Computed values

## PtRhTe6 (R-3)
r²SCAN+rVV10 results
Re ε_r at 633 nm wavelength: 0.00
optical dielectric constant (imaginary part, 633 nm): 30

## HfRhSn (P-62m, no. 189)
r²SCAN results
hafnium electric field gradient (V_zz): -8.10 ×10²¹ V/m²
Hf-site field-gradient asymmetry parameter: 0.96
unsigned quadrupole coupling constant (QCC) of Hf: 660 MHz
highest-frequency Hf NQR line: 127 MHz
tin electric field gradient (V_zz): -5.20 ×10²¹ V/m²
Sn-site field-gradient asymmetry parameter: 0.95